At the r2SCAN meta-GGA level, tetragonal MgWPt₆ (#123) shows an energy of formation of -0.48 eV per atom.
At the r2SCAN meta-GGA level, Sr3AgAu2 (Cmmm) shows a calculated band gap with spin-orbit coupling of 0.00 eV.
According to r2SCAN meta-GGA, tetragonal LaSnO (#129) has a unscreened plasma energy of free electrons of 4.43 eV, a least unscreened plasma energy over polarisations of 1.21 eV, a lowest plasmon of 13.22 eV, an interband onset of 0.32 eV, a plasmonic quality −ε1/ε2 at 633 nm of 0.04 and a sunlight absorbed by an opaque piece of 49 %.
At the r2SCAN meta-GGA level, tetragonal Ti₄TaC₄(001) surface (#87) (Ti₄TaC₄-terminated, with Ti₄TaC₄ beneath) shows a work function of 3.89 eV.
At the r2SCAN meta-GGA level, UCm6O12 (R-3) shows a distance to the next valence band of its spin of 0.00 eV.
According to RPBE, orthorhombic BaNi₂Cu₃(120) surface (#63) (no spin) (remark: perhaps lowered by a distortion) has a surface energy of 0.79 J/m².
At the GGA-PBEsol level, tetragonal LaFeGe₃(100) surface (#107) (6.5 Å film) shows a density of states within about 0.2 eV of the Fermi level of 0.800 states/eV per atom, a spin polarisation near the Fermi level of -51.08 % and a largest spin moment on one atom of 1.953 μB.
According to r2SCAN meta-GGA, Ca9Sn3N2 (P-3m1) (at 300 K) has a cubic forces at classical thermal displacements percent of harmonic of 16, a four phonon percent of heat carrying phonons scattering of 9 and a tunnelling percent of conductivity of 7.
According to r2SCAN meta-GGA, monoclinic BaZrGe₂O₇ (#5) has a volume of 14.5 Å³ per atom.
According to r2SCAN meta-GGA, orthorhombic Mn₄Co₃Ni (#38) (remark: doubtful: a missing or small moment may come from starting with too little spin, or none) has a density of states within about 0.2 eV of the Fermi level of 0.966 states/eV per atom, a shear modulus (Hill average) of 63.20 GPa and a Young's modulus (Hill average) of 177.0 GPa.
At the r2SCAN meta-GGA level, orthorhombic CuInZrSe₃ (#63) shows a bulk modulus of 38 GPa.
At the r2SCAN+rVV10 level, a film of In₆S₇ (101) on InSe (0001) [P6̄m2] shows a work of separation of 0.21 J/m², a shortest distance across of 3.16 Å and an interface dipole of 0.34 eV.
At the a hydrogen-like model (on r2SCAN+rVV10's band mass) level, Hᵢ in cubic ordered InSb₀.₂₅As₀.₇₅ (#215) (remark: a hydrogen-like estimate) shows a defect's deepest level, from the nearer band edge of 0.00 eV and a defect's donor level, below the conduction-band bottom of 0.00 eV.
At the r2SCAN meta-GGA level, tetragonal Ba₂SrMg₃ (#123) (remark: metallic, and in good metals electrons carry most of the heat) shows a bulk over shear modulus of 1.55, a longitudinal sound speed of 3.33 km/s, a transverse sound speed of 1.96 km/s, a mean sound speed of 2.18 km/s, a Debye temperature of 189 K and a minimum lattice thermal conductivity of 0.34 W/(m K).
According to r2SCAN meta-GGA, orthorhombic Pt₃Sn₂ (#63) has a unscreened plasma energy of free electrons of 5.31 eV, a least unscreened plasma energy over polarisations of 4.49 eV, a lowest plasmon of 13.98 eV, a plasmonic quality −ε1/ε2 at 633 nm of 0.07, a sunlight absorbed by an opaque piece of 40 % and a daylight through a 10 nm film of 26 %.
According to r2SCAN meta-GGA, monoclinic Hf₄FeNiP₂ (#6) has a shear modulus of 97.2 GPa, a Young's modulus of 244 GPa, a Poisson ratio of 0.25, a density of 11.4 g/cm³, a hydrostatic bulk modulus of 165 GPa and a universal anisotropy index of 0.35.